Calculated properties

Compound	Symmetry	Functional	net magnetic moment μ [μ_B/atom]
BeAl2SiN4	I-4	r2SCAN+rVV10	0.00